formula; functional; computed E_gap [eV]
orthorhombic BaI2; PBEsol; 3.1